BEEF-vdW, on RPBE's structures predicts that the (0001) surface of Tb$_{2}$Au$_{2}$Zn$_{15}$ (R$\bar{3}$m) has an adsorption energy ΔE$_{ads}$ of OH calculated with the BEEF-vdW functional of -1.21 eV, a BEEF-vdW chlorine adsorption energy E$_{ads}$ of -1.87 eV and a BEEF-vdW adsorption energy of Cl relative to that of OH of -0.65 eV.